Calculated properties

Within r²SCAN, Cs2NaCo(CN)6 in P21/c is found to have a vibrational entropy (50 K) of 77 J/(mol K), a vibrational entropy (100 K) of 171 J/(mol K), a vibrational entropy (200 K) of 317 J/(mol K), a vibrational entropy (298 K) of 426 J/(mol K), a vibrational entropy (600 K) of 650 J/(mol K) and a vibrational entropy (1000 K) of 830 J/(mol K).
Within harmonic phonons in HSE06 (with PBEsol+U's Born charges), trigonal SrCrTeO₆ in #149 is found to have a vibrational entropy at 298 K by HSE06 of 166.5 J/(mol K), a harmonic heat capacity at 298 K by HSE06 of 162.9 J/(mol K), a ratio of the lowest phonon gap's upper edge to its lower (1 if there is no gap) by HSE06 of 1.05, a most imaginary phonon (negative, or 0 if there is none) by HSE06 of 0 cm⁻¹, a mean phonon frequency by HSE06 of 394 cm⁻¹ and a zero-point energy by HSE06 of 73.3 meV per atom.
FeGeF6 in P-1 was studied in r²SCAN+U, where its isochoric heat capacity (50 K) equals 29.6 J/(mol K), its isochoric heat capacity (100 K) equals 73.6 J/(mol K), its isochoric heat capacity (200 K) equals 132.8 J/(mol K), its isochoric heat capacity (298 K) equals 161.6 J/(mol K), its isochoric heat capacity (600 K) equals 188.0 J/(mol K) and its isochoric heat capacity (1000 K) equals 195.2 J/(mol K).
cubic CoGaGe in #216 was studied in r²SCAN, where its lowest optical phonon at the zone centre (negative if imaginary) equals 179.0 cm⁻¹, its mean linear thermal expansion coefficient at 300 K equals 12.93 10⁻⁶/K, its mean Grüneisen parameter at 300 K equals 1.992, its heat capacity at constant pressure at 300 K equals 73.59 J/(mol K) and its entropy at 298.15 K equals 102.09 J/(mol K).
Within r²SCAN, orthorhombic Hf₆Zn₅Al in #71 is found to have an energy above hull of 49 meV/atom, a cohesive energy of 4.33 eV/atom, a states at Fermi level of 0.40 per eV per atom, an unenhanced Sommerfeld coefficient of 11.4 mJ/(mol K²), a density of 11.07 g/cm³ and a formation energy with spin-orbit coupling of -0.241 eV/atom.
tetragonal Re₄CrSi₃ in #140 was studied in PBEsol+DMFT, where its electronic heat capacity coefficient γ equals 16.624 mJ/(mol K²).
tetragonal SrIr₂Ge₂ in #139 was studied in r²SCAN, where its isochoric heat capacity (50 K) equals 39.5 J/(mol K), its isochoric heat capacity (100 K) equals 82.5 J/(mol K), its isochoric heat capacity (200 K) equals 111.0 J/(mol K), its isochoric heat capacity (298 K) equals 118.0 J/(mol K), its isochoric heat capacity (600 K) equals 123.0 J/(mol K) and its isochoric heat capacity (1000 K) equals 124.0 J/(mol K).
orthorhombic MnWPtNi in #47 was studied in PBEsol+DMFT, where its electronic heat capacity coefficient γ equals 22.552 mJ/(mol K²).
monoclinic Ni₃In₂Te₂ in #12 was studied in PBEsol+DMFT, where its electronic heat capacity coefficient γ equals 7.826 mJ/(mol K²).
Within r²SCAN, rhombohedral Mg₂PSe in #160 is found to have a vibrational entropy (50 K) of 8.8 J/(mol K), a vibrational entropy (100 K) of 34.8 J/(mol K), a vibrational entropy (200 K) of 83.6 J/(mol K), a vibrational entropy (298 K) of 118.4 J/(mol K), a vibrational entropy (600 K) of 184.8 J/(mol K) and a vibrational entropy (1000 K) of 235.2 J/(mol K).
Within PBEsol+DMFT, a (110) film of Ti3V (about 11 Å thick, with Zr for the outermost Ti) is found to have an electronic heat capacity coefficient γ of 17.920 mJ/(mol K²).
Within r²SCAN+rVV10, monoclinic YAgTeSe in #4 is found to have a vibrational entropy (50 K) of 32.4 J/(mol K), a vibrational entropy (100 K) of 78.0 J/(mol K), a vibrational entropy (200 K) of 138.8 J/(mol K), a vibrational entropy (298 K) of 176.8 J/(mol K), a vibrational entropy (600 K) of 245.6 J/(mol K) and a vibrational entropy (1000 K) of 296.4 J/(mol K).
orthorhombic Ti₃Mo in #71 was studied in r²SCAN, where its energy above hull equals 18 meV/atom, its cohesive energy equals 4.97 eV/atom, its states at Fermi level equals 1.21 per eV per atom, its unenhanced Sommerfeld coefficient equals 11.40 mJ/(mol K²) and its density equals 5.98 g/cm³. In experiments on Ti0.75Mo0.25 (alloy, Im-3m), the Sommerfeld coefficient is 7 mJ/(mol K²) (quenched, nominal composition, low-temperature specific heat).
Within r²SCAN, HoOsB4 in Pbam (remark: 4f levels left out) is found to have an energy above hull of 0.0 meV/atom, a states at Fermi level of 0.13 per eV per atom, an unenhanced Sommerfeld coefficient of 1.92 mJ/(mol K²), a density of 10.92 g/cm³ and a formation energy with spin-orbit coupling of -0.654 eV/atom.
tetragonal LaIrSiP in #129 was studied in r²SCAN, where its energy above hull equals 0.0 meV/atom, its cohesive energy equals 6.09 eV/atom, its states at Fermi level equals 0.34 per eV per atom, its unenhanced Sommerfeld coefficient equals 3.24 mJ/(mol K²), its density equals 8.09 g/cm³ and its formation energy with spin-orbit coupling equals -1.297 eV/atom.
Within r²SCAN, Ag2Sc2ZrS6 in P-31m is found to have a vibrational entropy (50 K) of 52 J/(mol K), a vibrational entropy (100 K) of 128 J/(mol K), a vibrational entropy (200 K) of 263 J/(mol K), a vibrational entropy (298 K) of 359 J/(mol K), a vibrational entropy (600 K) of 542 J/(mol K) and a vibrational entropy (1000 K) of 681 J/(mol K).
orthorhombic GeS (germanium monosulfide) in #63 was studied in r²SCAN+rVV10, harmonic, at constant volume, where its harmonic heat capacity at 298 K by r2SCAN equals 44.4 J/(mol K). Experiment gives GeS (Pnma) a heat capacity of 11.42 cal/(mol K) (298 K).
RuAl3 in Cmcm (on the lattice of NiAl3) was studied in PBEsol+DMFT, where its electronic heat capacity coefficient γ equals 3.648 mJ/(mol K²).
cubic YSc₃P₃ in #198 was studied in r²SCAN, where its energy above hull equals 112 meV/atom, its cohesive energy equals 5.21 eV/atom, its states at Fermi level equals 0.93 per eV per atom, its unenhanced Sommerfeld coefficient equals 15.33 mJ/(mol K²) and its density equals 3.97 g/cm³.
Within PBEsol+DMFT, VIr5 in P4/mmm is found to have an electronic heat capacity coefficient γ of 13.554 mJ/(mol K²).
Within r²SCAN, monoclinic Ti₃Ta₂Nb₂ in #12 is found to have an energy above hull of 60 meV/atom, a cohesive energy of 6.06 eV/atom, a states at Fermi level of 1.54 per eV per atom, an unenhanced Sommerfeld coefficient of 25.41 mJ/(mol K²), a density of 9.30 g/cm³ and a formation energy with spin-orbit coupling of 0.053 eV/atom.
tetragonal SrCo₂Sn₂ in #139 was studied in PBEsol+DMFT, where its electronic heat capacity coefficient γ equals 11.565 mJ/(mol K²).
Within r²SCAN+rVV10, hexagonal ScBi (scandium bismuthide) in #194 is found to have an energy above hull of 0.0 meV/atom, a cohesive energy of 4.24 eV/atom, a states at Fermi level of 0.20 per eV per atom, an unenhanced Sommerfeld coefficient of 0.94 mJ/(mol K²), a density of 7.73 g/cm³ and a formation energy with spin-orbit coupling of -0.844 eV/atom.
tetragonal La₂Rh₃AlSi₄ in #115 was studied in r²SCAN, where its energy above hull equals 70 meV/atom, its cohesive energy equals 5.60 eV/atom, its states at Fermi level equals 0.50 per eV per atom, its unenhanced Sommerfeld coefficient equals 11.8 mJ/(mol K²) and its density equals 6.71 g/cm³.